EAM (force field) gives L12 NiFe3 a cell volume V of 46.38 Å³ and a number of atoms in the cell of 4.
PBE gives Ba3SiO (Pm-3m) a unit cell volume (Z = 1) of 159.3 Å³.
SevenNet-0 (machine-learned potential) gives ZnPdRhY (F-43m) a volume of the unit cell (Z = 4) of 280.8 Å³.
r2SCAN predicts that Ga2LiNaTe4 (I-4) has a volume of the conventional unit cell (16 atoms) of 517.7 Å³.
r2SCAN+rVV10 gives ZnPSe2S (P-1) a unit cell volume (10 atoms) of 218.1 Å³.
LDA predicts that SrLi2Pd (Cmcm) has a unit cell volume (16 atoms) of 347.9 Å³.
r2SCAN+U+rVV10 gives MoCu2KCl8 (P-1) a volume of the unit cell (12 atoms) of 296.8 Å³.
r2SCAN gives SnAl2GaRhSc3Ge (Pm) a volume of the conventional unit cell (9 atoms) of 164.7 Å³.
r2SCAN predicts that Li4FeSbO6 (C2) has a unit cell volume (24 atoms) of 223.0 Å³.
r2SCAN+rVV10 gives YC (Pbam) a unit cell volume (Z = 20) of 690.8 Å³.
r2SCAN+rVV10 gives PNF2 (Cmc21) a volume of the unit cell of 211.4 Å³, a number of formula units Z of 4 and a volume per atom of 13.21 Å³.
r2SCAN+rVV10 predicts that K3Np2ZrS6 (C2/m) has a cell volume V (24 atoms) of 609.1 Å³ and a volume per atom of 25.38 Å³.
r2SCANh predicts that Nb2BaO6 (Pmc2_1) has a unit cell volume of 250.7 Å³, a number of atoms in the cell of 18 and a volume per atom of 13.93 Å³.
OFR2 predicts that NiCoTi2Si2 (R3m) has a cell volume V (hexagonal axes) of 258.5 Å³ and a number of formula units Z of 3.
r2SCAN+U gives V6CdCu9K2O26 (Pm) a unit cell volume of 539.9 Å³ and a number of atoms in the cell of 44.
PBEsol predicts that Ga2AgS3Br (Cm) has a unit cell volume of 328.2 Å³, a number of formula units Z of 2 and a volume per atom of 23.44 Å³.